Compound & Space group & Theory & Remark & Result \\
\hline
Sr2EuReO6 & C2/m & r2SCAN & - & unit cell volume 287.4 Å³; number of atoms in the cell 20 \\
ScHfB4 & Immm & HISS & - & unit cell volume (12 atoms) 117.7 Å³ \\
In5P2Sb3 & Imm2 & rMS-RPBEl & - & unit cell volume 632.8 Å³; number of formula units Z 2; volume per atom 31.64 Å³ \\
BaSrRuTiO6 & I-4m2 & PBE & - & unit cell volume 253.1 Å³; number of atoms in the cell 20; volume per atom 12.65 Å³ \\
FeTiAs & P-62m & rSCAN & doubtful: it relaxed to a cell whose proportions differ from the given one's by over 8% & unit cell volume (Z = 3) 135.6 Å³ \\
BaCaTe2 & R-3m & r²SCAN+rVV10 & - & unit cell volume (hexagonal axes) 447.5 Å³; number of formula units Z 3 \\
SrCaCuGa & Amm2 & r2SCAN & - & unit cell volume (Z = 2) 220.2 Å³ \\
COSe & R3m & r²SCAN+D3(BJ) & - & unit cell volume (hexagonal axes) 207.4 Å³; number of formula units Z 3 \\
W3N & P6_322 & MACE-MPA-0 (machine-learned potential) & - & unit cell volume (8 atoms) 108.6 Å³ \\
baddeleyite-type TiO2 & P21/c & r²SCAN+rVV10 & - & unit cell volume (Z = 4) 115.0 Å³; volume per atom 9.585 Å³ \\
BaNdCo2 & R3m & r2SCAN & - & unit cell volume (hexagonal axes) 343.4 Å³; number of formula units Z 3 \\
CaAlGeN3 & Cc & r2SCAN & - & unit cell volume (Z = 4) 300.7 Å³; volume per atom 12.53 Å³ \\
BeTe (beryllium telluride) & P4_2/mnm & HSE06 & - & unit cell volume (Z = 4) 187.6 Å³ \\
Ca2Pt4Ga3Sn & P-4m2 & r2SCAN & - & unit cell volume 193.5 Å³; number of formula units Z 1 \\
ZrCl4 (zirconium(IV) chloride) & P2/c & LDA & - & unit cell volume (10 atoms) 250.2 Å³ \\
Fe2GeO5 & Cc & r²SCAN+U & - & unit cell volume 325.1 Å³; number of atoms in the cell 32; volume per atom 10.16 Å³ \\